Formula & Space group & Theory & Result \\
\hline
MgCu2SnTe4 & No. 111 & DFT-HSE06 & Hill-averaged shear modulus GH 19.63 GPa; Hill-averaged Young's modulus 51.40 GPa; second-order elastic constant C11 61.30 GPa; second-order elastic constant C12 37.06 GPa; second-order elastic constant C13 36.33 GPa; second-order elastic constant C33 62.48 GPa \\
Fe2InS2 & No. 139 & PET-OMat-S (machine-learned potential) & Hill-averaged shear modulus GH 16.11 GPa; Hill-averaged Young's modulus 43.48 GPa; second-order elastic constant C11 118.4 GPa; second-order elastic constant C12 75.82 GPa; second-order elastic constant C13 36.51 GPa; second-order elastic constant C33 33.53 GPa \\
Nb3SnO8 & P2 & PET-OMat-S (machine-learned potential) & Hill-averaged shear modulus GH 40.44 GPa; Hill-averaged Young's modulus 104.9 GPa; polycrystalline Poisson's ratio ν (Hill average) 0.297; vL (polycrystal) 5.067 km s⁻¹; transverse sound velocity vt of the polycrystalline aggregate 2.721 km s⁻¹; θD from elastic constants 381.7 K \\
Zn2SnSe4 & No. 82 & MACE-MPA-0 (machine-learned potential) & Hill-averaged shear modulus GH 19.58 GPa; Hill-averaged Young's modulus 49.30 GPa; second-order elastic constant C11 48.38 GPa; second-order elastic constant C12 26.98 GPa; second-order elastic constant C13 25.69 GPa; second-order elastic constant C33 53.05 GPa \\